First-principles data

Calculations on tetragonal Ba2LaReO6 [I4/m] with HSE06 hybrid DFT yield a maximum atomic magnetic moment μ_max of 0.90 μ_B, a saturation magnetisation μ_0M_s of 0.00 T and a magnetic energy difference ΔE = E_other − EFM (lowest-energy other order) of -55 meV per magnetic atom.

Calculations on HfZrCoP [Pm] (1 + 1 superlattice) with DFT (PBE) yield a D(E) averaged from about 0.4 eV below to about 0.4 eV above EF of 0.795 states/eV per atom.

Calculations on Pb2ZrTiO6 [P4mm] (+1.2% biaxial strain in the (001) plane) with PET-OMat-S (machine-learned potential) yield an E(ε) − E(0) of 1.059 meV per atom and a mean in-plane stress σ∥ (positive = tensile) of 1.128 GPa.

With DFT (PBE), we obtain for orthorhombic InTaO4 [Cmcm] a computed band gap of 2.96 eV.

With r2SCAN meta-GGA, we obtain for SrMgIn6 [Fm-3m] a net magnetization of 0.00 μB/atom.

Calculations on orthorhombic Rh2GeAs [Pmn21] with r2SCAN meta-GGA yield a logarithmic average phonon frequency ω_log in r2SCAN of 15.0 meV and a twice the first moment of the Eliashberg function α²F(ω) in r2SCAN of 73 meV².

Calculations on rhombohedral Y2C [R-3m] (-3% axial strain in the [0001] direction) with DFT (PBEsol) yield a D(E) averaged from about 0.2 eV below to about 0.2 eV above EF of 0.972 states/eV per atom, an average Fermi velocity of 2.137 10⁵ m/s, a ħω_p (directional average) of 2.521 eV, a free-carrier plasma energy in the ab plane of 2.807 eV, a c-axis Drude plasma frequency of 1.817 eV and a bulk resistivity × MFP, directional mean of 17.75 10⁻¹⁶ Ω m².

With r2SCAN meta-GGA, we obtain for tetragonal Li3IrAl2 [P4/mmm] a highest zone-centre vibrational wavenumber excluding the longitudinal-optical (LO) shift of 383 cm^-1, a min. optical phonon freq. of 130 cm^-1 and a phonon ω_rms of 239 cm^-1.

With rev-vdW-DF2, we obtain for tetragonal BeBr2 [P42/nmc] a calculated density of 3.93 g/cm³. When BeBr2 (orthorhombic, Ibam) is measured, the density is 3.465 g/cm³ (298 K).

Calculations on tetragonal Rb3Ta(O2)4 [I-42m] with r2SCAN meta-GGA yield an ε∞ of 2.61, a lowest zone-center optical phonon frequency of 41 cm^-1 and a highest Γ-point phonon frequency including LO–TO splitting of 901 cm^-1.

With HSE06 hybrid DFT, we obtain for tetragonal CdInGaTe4 [I-4] a computed minimum vertical gap between the valence and conduction bands of 1.83 eV.

Calculations on a sheet of rhombohedral ordered GaTe0.5Se0.5 [R3m] (1L) with r2SCAN+D3(BJ) yield a cleavage energy Ecl of 0.26 J m-2.

With HSE06+D3, we obtain for orthorhombic NaMgBi [Pnma] a computed band gap of 0.83 eV.

Calculations on rhombohedral AgI2 [R-3m] with r2SCAN+rVV10 yield a calculated density of 5.04 g/cm³, an E_compound − E_competing phases of 80 meV per atom and a cohesive energy of the solid of 2.12 eV/atom.

Calculations on rhombohedral KNaSn2O3 [R32] with a learned potential, harmonic, on a structure that the potential relaxed and DFT didn't yield a wavenumber of the lowest-lying q = 0 optical phonon computed with an ML potential (negative for an unstable mode) of 86 cm^-1, a highest Γ-point phonon frequency without LO-TO splitting (machine-learning potential) of 666 cm^-1, a lowest phonon frequency at cell-doubling wavevectors from a machine-learning potential (negative if imaginary) of 56 cm^-1, an imaginary soft-mode frequency from an ML potential (most negative value, 0 if none) of 0 cm^-1, a highest phonon frequency from a machine-learned interatomic potential of 719 cm^-1 and an average vibrational frequency calculated with a machine-learned force field of 242 cm^-1.

Calculations on hexagonal LiZnAs [P63mc] (gap: HSE06, wavelength: 1550, thickness: 500) with r2SCAN meta-GGA yield a computed Kane energy EP of the lowest direct interband transition of 6.32 eV.